First-principles data

Within r2SCAN, Nb2Co8NiTa (space group P3m1) is found to have a density of states within about 0.4 eV of the Fermi energy of 1.114 states/eV per atom, a spin polarization near EF of -30.56 % and a largest local magnetic moment (spin contribution) of 1.565 μ_B.
An In atom occupying a Si lattice site in ThSiSe (space group I4/mmm) (1 in 10) was studied in HSE12 (remark: doubtful), where its density of states within about 0.4 eV of the Fermi energy equals 0.163 states/eV per atom.